Calculated properties

LaCe7 (Fm-3m) by PBEsol → unit-cell volume 787.6 Å³, number of atoms in the cell 32
Hf11Mo (Immm) by PBEsol → cell volume V (Z = 2) 503.3 Å³
TaCo2Al (Fm-3m) by MACE-MPA-0 (machine-learned potential) → unit cell volume (Z = 4) 206.5 Å³
Li2ScH4 (R-3m) by r²SCAN → volume of the conventional unit cell (hexagonal axes, Z = 3) 194.9 Å³